* TiIn2Br2Cl4 (space group C2/m, #12): r²SCAN+U+rVV10 absolute value of eQV_zz/h at the titanium nucleus 15.2 MHz, frequency of the uppermost Ti NQR line 3.25 MHz, V_zz(Br) 13.9 ×10²¹ V/m², EFG asymmetry (Br) 0.00, absolute value of eQV_zz/h at the bromine nucleus 104 MHz, frequency of the uppermost Br NQR line 52.1 MHz
* BaNb2As2 (barium niobium arsenide) (space group I4/mmm, #139): r2SCAN absolute value of eQV_zz/h at the niobium nucleus 49.4 MHz, frequency of the uppermost Nb NQR line 8.24 MHz, V_zz(As) 1.69 ×10²¹ V/m², EFG asymmetry (As) 0.00, absolute value of eQV_zz/h at the arsenic nucleus 12.7 MHz, frequency of the uppermost As NQR line 6.35 MHz